Simulation summary

At the r2SCAN meta-GGA level, AlV3Hf2 in No. 166 shows a product of resistivity and electron mean free path along the least favourable axis of 25.9 ×10⁻¹⁶ Ω m².

According to r2SCAN meta-GGA, CoFeGd2Si2 in No. 115 has a product of resistivity and electron mean free path along the least favourable axis of 25.6 ×10⁻¹⁶ Ω m² and a charge-current spin polarization Pj of 24 %.

At the r²SCAN+rVV10 level, IrCoSr2 in No. 160 shows a product of resistivity and electron mean free path along the least favourable axis of 552 ×10⁻¹⁶ Ω m².

According to r2SCAN meta-GGA, Al2CuSe3S in No. 1 has a product of resistivity and electron mean free path along the least favourable axis of 141 ×10⁻¹⁶ Ω m² and a charge-current spin polarization Pj of -98 %.

At the r2SCAN meta-GGA level, Zn5Au2Ag2 in No. 12 shows a product of resistivity and electron mean free path along the least favourable axis of 13.1 ×10⁻¹⁶ Ω m².

At the r2SCAN meta-GGA level, Fe3MnCr4Zr4 in No. 38 shows a product of resistivity and electron mean free path along the least favourable axis of 51.3 ×10⁻¹⁶ Ω m² and a charge-current spin polarization Pj of 41 %.

According to r2SCAN meta-GGA, ZnLaSi in No. 47 has a product of resistivity and electron mean free path along the least favourable axis of 22.7 ×10⁻¹⁶ Ω m² and a charge-current spin polarization Pj of 11 %.

At the r2SCAN meta-GGA level, CuYGe3 in No. 10 shows a product of resistivity and electron mean free path along the least favourable axis of 61.1 ×10⁻¹⁶ Ω m².